Calculations on YNiBi(110)/cubic C(110) with r2SCAN+rVV10 with HSE06 band edges yield a band offset VBM(YNiBi) − VBM(C) of 1.34 eV and a band offset CBM(YNiBi) − CBM(C) of -3.75 eV.
With MACE-MPA-0 (machine-learned potential), we obtain for Co12Cu3Pd [P-6m2] a ΔE<sub>f</sub> of 0.1 eV atom⁻¹.
Calculations on LiPt2CdH [P4/mmm] with DFT (r2SCAN) yield a Fermi-level density of states of 0.20 per eV per atom.
With r2SCAN+rVV10, we obtain for La<sub>8</sub>GeP<sub>5</sub> [No. 82] a magnetic moment per atom of 0.0 μB per atom.
With r2SCAN+rVV10, we obtain for BaIrGeBi [P4/nmm] an atomic volume of 27 A^3/atom.
Calculations on Ga<sub>3</sub>Al<sub>4</sub>P<sub>6</sub>Bi [No. 160] with DFT-PBEsol yield a wavenumber of the lowest-lying optical phonon at the Brillouin zone centre (negative if imaginary) of 24.47 cm^-1.
Calculations on Ni<sub>2</sub>MgSrSi<sub>2</sub> [No. 164] with hybrid DFT (HSE06) yield a DOS within ~0.4 eV of E<sub>F</sub> of 0.326 states/eV per atom.
Calculations on Ga<sub>2</sub>Ni<sub>4</sub>LaCa<sub>2</sub> [No. 12] with DFT (r2SCAN) yield a gallium 4s occupation number per atom of 1.4, an occupied Ga 4s band center relative to the Fermi level of -6.85 eV, a gallium 4p occupation number per atom of 2.7 and an occupied Ga 4p band center relative to the Fermi level of -2.63 eV.